r²SCAN predicts that AlP (P4$_{2}$/mnm, no. 136) has a volume of 21.5 Å³ per atom.
GGA-PBEsol predicts that ordered In$_{0.5}$Al$_{0.5}$P$_{0.5}$As$_{0.5}$ (P3m1, no. 156) (ε$_{biax}$ = +1.2% in the (0001) plane) has a volume of 24.5 Å³ per atom.